formula, space group, theory, D(EF) with spin-orbit interaction [per eV per atom]
BiCuEu, P6_3/mmc, r2SCAN+rVV10, 0.32